Calculated properties

SiGe [P63mc] was studied in MACE-MPA-0 (machine-learned potential), where its cell volume V equals 261.2 Å³ and its number of formula units Z equals 6.

Ru [Fm-3m] was studied in r2SCAN meta-GGA, where its cell volume V equals 54.45 Å³ and its number of atoms in the cell equals 4.

Within r2SCAN meta-GGA, NbSi [#63] is found to have a cell volume V of 122.7 Å³ and a number of formula units Z of 4.

MgAl6Si4C9 [#15] was studied in HSEsol, where its cell volume V (160 atoms) equals 1726 Å³.

MoCo [P4/mmm] was studied in DFT (PBEsol), where its cell volume V equals 24.99 Å³ and its number of atoms in the cell equals 2.

Within r2SCAN meta-GGA, Sr4Sn4As3P [#8] is found to have a cell volume V of 709.6 Å³, a number of formula units Z of 2 and a volume per atom of 29.57 Å³.

ScCoAgZn [#44] was studied in r2SCAN meta-GGA, where its cell volume V (Z = 2) equals 125.7 Å³.

Within r2SCAN meta-GGA, Ti4AlGeC2 [#187] is found to have a cell volume V of 108.6 Å³ and a number of formula units Z of 1.

Within MACE-MPA-0 (machine-learned potential), CrIrAu2 [#123] is found to have a cell volume V of 64.32 Å³ and a number of atoms in the cell of 4.

Within PBE+D3, SrPb [#63] is found to have a cell volume V of 294.4 Å³ and a number of atoms in the cell of 8.

Within r2SCAN meta-GGA, BaSr3Mn4O12 [#166] is found to have a cell volume V (hexagonal axes, 60 atoms) of 668.4 Å³.

Within r2SCAN+rVV10, Nb2PTe2 [P-3m1] is found to have a cell volume V of 113.8 Å³, a number of atoms in the cell of 5 and a volume per atom of 22.77 Å³.